Calculated properties

Crystal	Symmetry	Method	Result
rhombohedral NaUO4	No. 166	rVV10+SOC	conventional cell volume (hexagonal axes, Z = 3) 242.9 Å³
hexagonal Nb6FeBi2	No. 189	r²SCAN+rVV10	conventional cell volume (9 atoms) 170.7 Å³
BaSrHf2O6	Fm-3m	DFT-PBEsol	conventional cell volume 561.9 Å³; number of formula units Z 4
tetragonal ScGaP2O8	No. 81	MACE-MPA-0 (machine-learned potential)	conventional cell volume (Z = 1) 216.5 Å³
trigonal Hf9TaNb2O3	No. 164	DFT-PBEsol	conventional cell volume (Z = 1) 255.9 Å³
cubic Li8Se3O	No. 221	DFT-PBEsol	conventional cell volume 178.7 Å³; number of formula units Z 1
monoclinic Sn4O7	No. 14	DFT (r2SCAN)	conventional cell volume (Z = 4) 595.3 Å³
rhombohedral In12Ga6Ge	No. 148	DFT (r2SCAN)	conventional cell volume (hexagonal axes) 1407 Å³; number of formula units Z 3; volume per atom 24.68 Å³
monoclinic Au6Sn5	No. 15	DFT-PBEsol	conventional cell volume 971.6 Å³; number of formula units Z 4
tetragonal CoPd3Ni4	No. 139	hybrid DFT (HSE06)	conventional cell volume (Z = 2) 211.7 Å³
monoclinic Cu3MoCl9	No. 9	r²SCAN+rVV10	conventional cell volume (Z = 4) 1294 Å³
diamond-cubic Ge	Fd-3m	DFT (r2SCAN)	conventional cell volume (8 atoms) 182.8 Å³; volume per atom 22.85 Å³